First-principles data

TiVWIr (space group F-43m) by r2SCAN → minimum titanium–iridium bond distance d_min 2.66 Å, minimum titanium–tungsten bond distance d_min 2.66 Å, minimum vanadium–tungsten bond distance d_min 2.66 Å
PbPtH₂F₈ (space group C2/m) by r2SCAN+rVV10 → minimum hydrogen–fluorine bond distance d_min 1.00 Å, minimum platinum–fluorine bond distance d_min 1.94 Å, minimum lead–fluorine bond distance d_min 2.47 Å
Ti2Pt9Sb (space group P4/mmm) by r2SCAN → minimum titanium–platinum bond distance d_min 2.73 Å, Pt–Pt nearest-neighbor distance 2.74 Å, minimum platinum–antimony bond distance d_min 2.80 Å
Cs₃Ag₂HP₄O₁₄ (space group P-1) by r2SCAN → minimum hydrogen–oxygen bond distance d_min 1.20 Å, minimum phosphorus–oxygen bond distance d_min 1.49 Å, minimum silver–oxygen bond distance d_min 2.13 Å, minimum cesium–oxygen bond distance d_min 3.00 Å
Cu2V2O7 (space group C2/c) by r2SCAN → minimum vanadium–oxygen bond distance d_min 1.66 Å, minimum copper–oxygen bond distance d_min 1.89 Å
Mg2Ag5Ga2 (space group C2/c) by r2SCAN → minimum silver–gallium bond distance d_min 2.68 Å, minimum magnesium–silver bond distance d_min 2.75 Å
CePdCl₆ (space group P-1) by r2SCAN+rVV10 → minimum palladium–chlorine bond distance d_min 2.32 Å, minimum cerium–chlorine bond distance d_min 2.52 Å
La₂ZnScS₅ (space group Cmc2₁) by r2SCAN → minimum zinc–sulfur bond distance d_min 2.27 Å, minimum scandium–sulfur bond distance d_min 2.57 Å, minimum lanthanum–sulfur bond distance d_min 2.93 Å